First-principles data

SrIn₂Sn₂ [P3̄m1] was studied in r2SCAN, where its states at Fermi level with spin-orbit coupling equals 0.19 per eV per atom.
LuIrH₃ [Cmcm] was studied in r2SCAN, where its states at Fermi level with spin-orbit coupling equals 0.08 per eV per atom and its cohesive energy with spin-orbit coupling equals 4.21 eV/atom.
Within r2SCAN+rVV10, K₃PaZr₂Te₆ [C2/m] is found to have a states at Fermi level with spin-orbit coupling of 0.15 per eV per atom.
Within r2SCAN, Ag₂Au₂Zn₇ [Imm2] is found to have a states at Fermi level with spin-orbit coupling of 0.21 per eV per atom.
Na₂CeCu₂Te₄ [C2/m] was studied in r2SCAN+rVV10, where its states at Fermi level with spin-orbit coupling equals 0.48 per eV per atom.
Within r2SCAN, La₂ReOs₂B₅ [C2] is found to have a states at Fermi level with spin-orbit coupling of 0.19 per eV per atom.
HfCo6Ga6 [Immm] was studied in r2SCAN, where its states at Fermi level with spin-orbit coupling equals 0.25 per eV per atom.
Within r2SCAN+rVV10, La₈SiBi₃Te₄ [R3̄m] is found to have a states at Fermi level with spin-orbit coupling of 0.45 per eV per atom.